Cu2MoO4 (Fd-3m) by DFT-HSE06 => volume of the unit cell (56 atoms) 664.3 Å³, volume per atom 11.86 Å³
AgAl5 (P-1) by DFT-PBEsol => volume of the unit cell (Z = 1) 97.53 Å³